Computed values

Calculations on LaPd$_{2}$ (space group P6/mmm) with r2SCAN yield an imaginary part of the interband dielectric function at 3 eV of 15 and an imaginary part of the interband dielectric function at 5 eV of 6.5.
With the study of a molecule's splitting in DFT (r2SCAN, on a path from the gas that only a learned potential relaxed), we obtain for the (110) surface of Sc4ZrO (space group C2/c) (remark: on (110)) a dissociative adsorption barrier of gas-phase H$_{2}$ (r2SCAN) of 0 eV.
With r2SCAN+rVV10, we obtain for SiO$_{2}$-B$_{2}$O$_{3}$-GeO$_{2}$-SrO glass (16.3 mol% B$_{2}$O$_{3}$, 14 mol% GeO$_{2}$ and 9.3 mol% SrO, balance SiO$_{2}$) (remark: a learned potential made the glass; this method failed its lab check; its conductivities tend to be low) a κ$_{AF}$(100 K) of 0.373 W/mK, a κ$_{AF}$(150 K) of 0.491 W/mK, a κ$_{AF}$(200 K) of 0.570 W/mK, a κ$_{AF}$(250 K) of 0.627 W/mK, a κ$_{AF}$(400 K) of 0.732 W/mK and a κ$_{AF}$(500 K) of 0.773 W/mK.
With MS-B86bl, we obtain for a neutral scandium-site vacancy (V$_{\mathrm{Sc}}$) in ScHf$_{2}$NiCu$_{2}$Al$_{3}$ (space group Amm2) (36-site supercell) a density of electronic states g(E) within roughly 0.4 eV on either side of the Fermi level of 0.635 states/eV per atom.
Calculations on Co3C2 (space group P-3m1) with r2SCAN yield a crystallographic density D$_{x}$ of 7.56 g/cm3, an E$_{hull}$ (compound itself excluded from the hull) of 114 meV/atom, a cohesive energy (E$_{coh}$) of 5.77 eV atom⁻¹ and a N(E$_{F}$) of 0.40 per eV per atom.
Calculations on Ca3YIn2 (space group Pmc21) with r2SCAN yield an imaginary part of the interband dielectric function at 3 eV of 6.8 and an imaginary part of the interband dielectric function at 5 eV of 4.3.
With r2SCAN+rVV10, we obtain for the ZnF$_{2}$(110) (rutile structure)/TiN(001) interface (remark: this method failed a lab check: a work of adhesion's change between two substrates) a work of separation of 0.98 J/m^2, a W$_{ad}$ (capped at 2γ_metal) of 0.98 J/m^2 and a contact angle (CA) of 117 degrees.
With PBEsol, we obtain for Zn$_{3}$Cu (space group I4/mmm) a lowest optical phonon frequency at Γ (imaginary shown as negative) of 140.0 1/cm.
With r2SCAN+D3(BJ)-ATM, we obtain for the (11-20) surface of CdTiTeO6 (space group P312) (10.3 Å film) a specific surface energy of 1.37 J/m^2.
Calculations on Cu$_{2}$HgSnS$_{4}$ (space group Pmn2$_{1}$) with HSE06 with spin–orbit coupling yield an undoped Seebeck coefficient α at 600 K (scattering rate ∝ DOS) of -607 μV K⁻¹ and an undoped Seebeck coefficient α at 900 K (scattering rate ∝ DOS) of -395 μV K⁻¹.
Calculations on TiVMo (space group Imma) with r2SCAN yield a second-order elastic constant C$_{44}$ of 59.2 GPa, a second-order elastic constant C$_{55}$ of 43.0 GPa and a second-order elastic constant C$_{66}$ of 48.1 GPa.
Calculations on K2AgU2Se6 (space group C2/m) with r2SCAN+rVV10 yield an opposite-spin valence band edge below the VBM of 0.70 eV and an opposite-spin conduction band edge above the CBM of 1.06 eV.
With r2SCAN, we obtain for NdPaO$_{4}$ (space group R-3m) a nearest-neighbour Pa–O distance of 2.17 angstrom and a nearest-neighbour Nd–O distance of 2.45 angstrom.
Calculations on CrRh$_{8}$ (space group I4/mmm) with r2SCAN yield a saturation magnetic polarisation J$_{s}$ of 0.025 T and a spin polarization at the Fermi level of 6 %.
Calculations on TlLa2Cl7 (space group C2/m) with r2SCAN+rVV10 yield a theoretical E$_{gap}$ of 4.54 eV.
With r2SCAN+rVV10, we obtain for Mn$_{3}$PtS$_{8}$ (space group R-3m) (at 600 kelvin) a lattice thermal conductivity along the a axis of 16 W/mK, a lattice thermal conductivity along the b axis of 16 W/mK and a lattice thermal conductivity κ$_{l}$ in the c direction of 1.5 W/mK.
Calculations on Y$_{3}$O$_{4}$Cl (space group Cmcm) with r2SCAN yield a nearest-neighbour Y–O distance of 2.15 angstrom and a nearest-neighbour Y–Cl distance of 3.13 angstrom.
Calculations on MnFeB (space group P-1) with r2SCAN yield a resistivity × MFP, worst axis of 30.9 ×10⁻¹⁶ Ω m².
Calculations on RbCuIrCl$_{6}$ (space group C2) with r2SCAN+rVV10 yield an EFG V$_{zz}$ (Rb) of -4.41 ×10²¹ V/m², a quadrupole asymmetry parameter for rubidium of 0.00, a Rb quadrupolar coupling magnitude of 14.2 MHz, a frequency of the uppermost Rb NQR line of 7.12 MHz, an EFG V$_{zz}$ (Cu) of -16.5 ×10²¹ V/m² and a quadrupole asymmetry parameter for copper of 0.03.
Calculations on ZrTi$_{3}$Fe$_{4}$ (space group P4/mmm) with r2SCAN yield an imaginary part of the interband dielectric function at 0.5 eV of 38, an imaginary part of the interband dielectric function at 0.75 eV of 29, an imaginary part of the interband dielectric function at 1 eV of 21, an imaginary part of the interband dielectric function at 1.25 eV of 20, an imaginary part of the interband dielectric function at 1.5 eV of 19 and an imaginary part of the interband dielectric function at 2 eV of 18.
With r2SCAN shifted to the HSE06 gap, we obtain for YAgS$_{2}$ (space group I4$_{1}$md) a theoretical absorption onset energy minus bandgap of 1.35 eV, a direct optical absorption onset E$_{onset}$ at 10 μm⁻¹ of 3.57 eV, an α$_{direct}$ at λ = 589 nm of 0.00 per μm and an ideal PCE at 0.5 μm absorber thickness (direct transitions only) of 1.3 %.
With r2SCAN, we obtain for Al2Ge2O7 (space group Fdd2) a shear modulus of 69 GPa and a modulus of elasticity in tension of 179 GPa.
With r2SCAN with spin–orbit coupling, we obtain for trisilver arsenate (space group C2/c) (remark: The undoped crystal's own electrons and holes change the coefficient by 10 μV/K or more up to 10¹⁹ per cm³ at 600 K and up to 10²⁰ at 900 K, and the second set's often at heavier doping and lower temperature too. Those values, of which some even have their sign reversed, hang on the gap, and on giving electrons and holes the same relaxation time. r2SCAN usually makes a gap too narrow. HSE06 gives these bands a gap of 1.28 eV) an intrinsic thermopower along the most conductive direction at 300 K of -407 μV K⁻¹, an intrinsic thermopower along the most conductive direction at 600 K of -250 μV K⁻¹, an intrinsic thermopower along the most conductive direction at 900 K of -204 μV K⁻¹, a Seebeck coefficient α without doping (second most conductive axis, T = 300 K) of -365 μV K⁻¹, a Seebeck coefficient α without doping (second most conductive axis, T = 600 K) of -228 μV K⁻¹ and a Seebeck coefficient α without doping (second most conductive axis, T = 900 K) of -192 μV K⁻¹.
Calculations on CoSi$_{2}$/O-terminated diamond(001) with r2SCAN with HSE06 band edges (remark: this method failed its lab check) yield a barrier height Φ$_{Bn}$ of 3.18 eV and a barrier height Φ$_{Bp}$ of 2.11 eV.